V$_6$C$_3$P (#146) by GGA-PBEsol → cell volume V (hexagonal axes) 327.5 Å³, number of formula units Z 3
B2 RuSc (#221) by GGA-PBEsol → cell volume V (Z = 1) 31.76 Å³, volume per atom 15.88 Å³
BiInAu$_4$ (#187) by GGA-PBEsol → cell volume V (Z = 1) 120.6 Å³
Sn$_2$PbBaO$_6$ (#123) by MACE-MPA-0 (machine-learned potential) → cell volume V (Z = 1) 143.3 Å³
CaGa2As2 (P2/m) by r²SCAN → cell volume V 457.0 Å³, number of atoms in the cell 20, volume per atom 22.85 Å³
PbInSb (#186) by WC → cell volume V 185.7 Å³, number of formula units Z 2
bct indium by PET-OMAD-S (machine-learned potential) (remark: doubtful) → cell volume V (2 atoms) 51.19 Å³
Ca$_4$N$_2$HI (#166) by optB88-vdW → cell volume V (hexagonal axes, 24 atoms) 458.3 Å³
PbHgSe2 (P3m1) by PET-MAD-S 1.6 (machine-learned potential) → cell volume V (4 atoms) 138.5 Å³
Ti$_3$O$_4$ (#2) by r²SCAN+U → cell volume V 310.8 Å³, number of atoms in the cell 28
Hf$_2$CsN$_3$ (#166) by r²SCAN → cell volume V (hexagonal axes) 278.3 Å³, number of atoms in the cell 18, volume per atom 15.46 Å³
GaInS$_2$ (#186) by PET-OMAD-S+D3(BJ) (machine-learned potential) → cell volume V 178.8 Å³, number of formula units Z 2
Zr$_3$Hf$_2$BN$_4$ (#12) by r²SCAN → cell volume V 246.2 Å³, number of atoms in the cell 20
Al$_5$RuSc (#123) by r²SCAN → cell volume V 118.6 Å³, number of formula units Z 1
TaSiAs (#129) by GGA-PBE → cell volume V 97.97 Å³, number of atoms in the cell 6
Zn$_4$Mg$_2$TlLiS$_8$ (#111) by r²SCAN+rVV10 → cell volume V (16 atoms) 336.0 Å³
AlGa$_3$N$_4$ (#215) by GGA-PBE → cell volume V 92.66 Å³, number of formula units Z 1
GaIn$_2$As$_3$ (#156) by WC → cell volume V 158.3 Å³, number of formula units Z 1, volume per atom 26.39 Å³
Zr$_2$PuSi$_2$Sb$_2$ (#139) by GGA-PBE → cell volume V (Z = 2) 306.0 Å³
NiAl4 (P3121) by HSE → cell volume V (15 atoms) 234.7 Å³, volume per atom 15.65 Å³
Sn$_3$PbTe$_4$ (#65) by revTPSS → cell volume V (16 atoms) 516.9 Å³
MgAg₂SiTe₄ (I4̄2m) by GGA-PBEsol → cell volume V (Z = 2) 487.1 Å³
RaLa24As23 (I422) by r²SCAN+rVV10 → cell volume V (96 atoms) 2560 Å³
elpasolite LuNaK$_2$F$_6$ by r²SCAN → cell volume V 646.8 Å³, number of formula units Z 4
BiIn$_3$Au$_9$Sb$_2$ (#146) by GGA-PBEsol → cell volume V (hexagonal axes, 45 atoms) 985.2 Å³, volume per atom 21.89 Å³
tetragonal magnesium orthotitanate by r²SCAN → cell volume V 299.0 Å³, number of formula units Z 4
In$_4$SnS$_7$ (#164) by rVV10 → cell volume V 282.1 Å³, number of formula units Z 1, volume per atom 23.51 Å³
BeTe (beryllium telluride) (#136) by r²SCAN → cell volume V (8 atoms) 190.6 Å³
hafnium indium carbide MAX phase by HSE → cell volume V 141.1 Å³, number of atoms in the cell 8
AlGaAg$_2$Sr (#44) by PET-OMAD-S (machine-learned potential) (remark: doubtful: it relaxed to a cell whose proportions differ from the given one's by over 8%) → cell volume V 212.8 Å³, number of atoms in the cell 10, volume per atom 21.28 Å³
WAl (P63/mmc) by MACE-MPA-0 (machine-learned potential) → cell volume V (Z = 2) 62.76 Å³
Ag$_3$F$_5$ (#12) by r²SCAN → cell volume V (32 atoms) 476.8 Å³, volume per atom 14.90 Å³